formula  space group  method  remark  result
MgGeO3  C2/m  DFT (r2SCAN)  -  cell volume 216.3 Å³; number of formula units Z 4
Eu2PdIn8  P4/mmm  PBE+U  -  unit-cell volume (11 atoms) 286.6 Å³; volume per atom 26.05 Å³
NaCl-type ScO  -  r²SCAN+rVV10  -  conventional cell volume (Z = 4) 87.04 Å³
TiTaWRu  P4mm  DFT (r2SCAN)  -  conventional cell volume (Z = 1) 62.92 Å³
TmBi2S4Br  P4/mmm  mBEEF  -  unit cell volume (8 atoms) 212.7 Å³
W5O12  P21  DFT (r2SCAN)  -  unit cell volume 382.8 Å³; number of formula units Z 2; volume per atom 11.26 Å³
V64AgSi31C32  P-6m2  DFT (r2SCAN)  -  volume of the unit cell 1436 Å³; number of formula units Z 1
CsDyZnTe3  Cmcm  DFT (PBEsol)  -  cell volume (Z = 4) 836.9 Å³
AlB2  P6/mmm  r²SCAN+D4  -  unit cell volume 25.07 Å³; number of atoms in the cell 3
In2Te2S  R3m  PBE+D3(BJ)  -  volume of the unit cell (hexagonal axes) 410.3 Å³; number of formula units Z 3; volume per atom 27.35 Å³
La2Bi2O7  Fd-3m  DFT (r2SCAN)  -  volume of the conventional unit cell 1393 Å³; number of formula units Z 8
Rb4PCl  P-6m2  PBE+D3(BJ)  -  cell volume V (6 atoms) 212.7 Å³; volume per atom 35.45 Å³
hcp Mo  -  DFT (r2SCAN)  -  unit cell volume (2 atoms) 32.03 Å³
MgTi4N5  C2/m  DFT (r2SCAN)  -  unit-cell volume 190.2 Å³; number of formula units Z 2
KCu3S2  C2/m  vdW-DF2  it relaxed far from the starting structure  unit-cell volume 500.6 Å³; number of formula units Z 4
Rb2PdC2  P-3m1  DFT (PBEsol)  -  cell volume V (Z = 1) 128.8 Å³
ErMgAg  P-62m  DFT (r2SCAN)  -  unit cell volume 204.8 Å³; number of atoms in the cell 9
MoAl  Cmcm  HISS  -  volume of the conventional unit cell 118.6 Å³; number of atoms in the cell 8
ZrTiPd2  Pmmn  DFT (r2SCAN)  -  unit cell volume (8 atoms) 139.9 Å³
Pt5Ge  P-1  optB88-vdW  -  unit cell volume 95.44 Å³; number of atoms in the cell 6
In2GaN2As  Imm2  PBE+D3(BJ)  -  conventional cell volume (Z = 2) 214.5 Å³
YLaIrZn  F-43m  PBEsol+SOC  -  volume of the conventional unit cell (Z = 4) 350.3 Å³; volume per atom 21.89 Å³
alpha-Al  -  DFT (PBEsol)  -  unit cell volume (4 atoms) 64.70 Å³
SnO  Pmn21  rVV10  -  unit cell volume 78.82 Å³; number of formula units Z 2